DFT results

We ran DFT-r2SCAN on Ca2La6CoRu [Fm-3m] and found that its convex hull distance ΔE_hull is 66 meV per atom, its cohesive energy per atom is 3.95 eV atom⁻¹, its electronic density of states at the Fermi level N(EF) is 1.05 per eV per atom, its γ_bare is 24.7 mJ/(mol K²) and its density ρ is 5.05 g/cm3. When Y4AsTe3 [I4/mmm] is calculated with r2SCAN+rVV10, the convex hull distance ΔE_hull is 56 meV per atom, the cohesive energy per atom is 5.12 eV atom⁻¹, the electronic density of states at the Fermi level N(EF) is 0.41 per eV per atom, the γ_bare is 7.76 mJ/(mol K²), the density ρ is 6.05 g/cm3 and the E_form (SOC) is -1.620 eV atom⁻¹. We ran DFT-r2SCAN on Ca2YRh4Sb3 [P-4m2] and found that its convex hull distance ΔE_hull is 66 meV per atom, its cohesive energy per atom is 4.61 eV atom⁻¹, its electronic density of states at the Fermi level N(EF) is 0.44 per eV per atom, its γ_bare is 10.4 mJ/(mol K²), its density ρ is 7.25 g/cm3 and its E_form (SOC) is -0.835 eV atom⁻¹. We ran PBEsol+DMFT on the (100) surface of LaPtRhGe2 [P4/nmm] (4.3 Å film) and found that its Sommerfeld constant is 11.810 mJ/(mol K²). We ran r2SCAN+U on Am2VO4 [I4/mmm] and found that its convex hull distance ΔE_hull is 18 meV per atom, its electronic density of states at the Fermi level N(EF) is 0.17 per eV per atom, its γ_bare is 2.73 mJ/(mol K²), its density ρ is 10.86 g/cm3 and its E_form (SOC) is -2.968 eV atom⁻¹. When Ca9Al4 [I4/m] is calculated with DFT-r2SCAN, the convex hull distance ΔE_hull is 37 meV per atom, the cohesive energy per atom is 2.71 eV atom⁻¹, the electronic density of states at the Fermi level N(EF) is 0.78 per eV per atom, the γ_bare is 23.8 mJ/(mol K²) and the density ρ is 1.90 g/cm3. When Ca3IrZn2 [Pnma] is calculated with DFT-r2SCAN, the convex hull distance ΔE_hull is 0.0 meV per atom, the cohesive energy per atom is 3.10 eV atom⁻¹, the electronic density of states at the Fermi level N(EF) is 0.56 per eV per atom, the γ_bare is 7.98 mJ/(mol K²), the density ρ is 4.81 g/cm3 and the E_form (SOC) is -0.367 eV atom⁻¹. When Pd2Pt2Ni3 [Cmmm] (on the lattice of Co2Pt2Ni3) is calculated with PBEsol+DMFT, the Sommerfeld constant is 60.949 mJ/(mol K²).